Calculated properties

luzonite Ga0.75Al0.25As (P-43m, No. 215) | r2SCAN meta-GGA | band edge's slope at 300 K (conduction edge at a fixed lattice) -0.14 meV/K | band edge's zero point shift (conduction edge at a fixed lattice) -18 meV | band edge's shift at 300 K (conduction edge at a fixed lattice) -49 meV
ordered CdTe0.25Se0.75 (P-43m, No. 215) | r2SCAN meta-GGA | band edge's slope at 300 K (valence edge at a fixed lattice) 0.17 meV/K | band edge's zero point shift (valence edge at a fixed lattice) 28 meV | band edge's shift at 300 K (valence edge at a fixed lattice) 66 meV
Ba3(BO3)As (P63/mmc) | r2SCAN meta-GGA | band edge's slope at 300 K (conduction edge at a fixed lattice) -0.18 meV/K | band edge's zero point shift (conduction edge at a fixed lattice) -82 meV | band edge's shift at 300 K (conduction edge at a fixed lattice) -112 meV
hawleyite (cadmium monosulfide) | r2SCAN meta-GGA | band edge's slope at 300 K (conduction edge at a fixed lattice) -0.21 meV/K | band edge's zero point shift (conduction edge at a fixed lattice) -34 meV | band edge's shift at 300 K (conduction edge at a fixed lattice) -82 meV